Calculated properties

Formula  Symmetry  Case  Method  Remark  Result  experiment
amorphous Zr<sub>23.3</sub>Al<sub>12</sub>O<sub>64.7</sub>  -  -  r2SCAN+rVV10  a learned potential made the glass  mass density 4.94 g cm⁻³  -
InCu<sub>5</sub>Y<sub>12</sub>  #71  -  PBEsol  -  mean energy for a set of vacant lattice sites 1.47 eV  -
Cu<sub>3</sub>SbP<sub>4</sub>O<sub>16</sub>  #6  -  r2SCAN  -  maximum spin moment within an atomic sphere 0.95 Bohr magnetons  -
B1 YN  -  -  r2SCAN  -  ρ 5.83 g cm⁻³; energy relative to competing phases -334 meV/atom; atomisation energy per atom 6.41 eV per atom  density = 5.9 g/cm³, cohesive energy = 1197 kJ/mol (heats of formation)
Ag<sub>5</sub>PO<sub>4</sub>Se  #129  fluorine-for-oxygen substitution  HSE06  -  (+/0) donor level above the valence band 1.33 eV; (+/0) donor level below the conduction band 0.02 eV  -
SrPtP<sub>2</sub>O<sub>8</sub>  #15  -  r2SCAN  -  b-axis hole mass m<sub>h</sub>,b 2.1 m_e; hole eff. mass (c direction) 3.0 m_e  -
InCd<sub>2</sub>AgS<sub>4</sub>(102)  #82  -  r2SCAN+rVV10  -  E<sub>surf</sub> 0.59 J m⁻²  -
P6<sub>3</sub>/mmc Hf<sub>3</sub>Al<sub>3</sub>C<sub>5</sub>(0001) on a P6<sub>3</sub>/mmc V<sub>2</sub>AlC(0001) substrate  -  -  r2SCAN+rVV10  -  interface separation energy 3.55 J m⁻²; shortest interatomic distance across the interface 2.62 Å; contact potential difference Φ(Hf<sub>3</sub>Al<sub>3</sub>C<sub>5</sub>) − Φ(V<sub>2</sub>AlC) -1.77 eV  -
UCa<sub>3</sub>P<sub>4</sub>  #13  -  r2SCAN  -  conduction-band effective mass 9.80 m_e  -
C<sub>10</sub>H<sub>15</sub>N<sub>3</sub>O<sub>4</sub>  #7  -  r2SCAN+rVV10 shifted to the HSE06 gap  -  long-wavelength refractive index 1.84; high-frequency dielectric constant 3.38; optical constant n at 589 nm 2.04; optical birefringence (λ → ∞) 0.555; Δn at 589 nm 0.924; reciprocal dispersive power 2.9  -
RbBe2InF8  C2/m  -  HSE06  -  computed minimum direct energy gap 7.52 eV; computed E<sub>g</sub>^SOC 7.45 eV  -
RhSe<sub>4</sub>  #14  -  r2SCAN+rVV10  -  shear modulus of elasticity 17.3 GPa; elastic modulus (E) 45.2 GPa; transverse contraction ratio 0.31; ρ 6.27 g cm⁻³; hydrostatic bulk modulus 33.8 GPa; universal anisotropy index A^U 3.9  -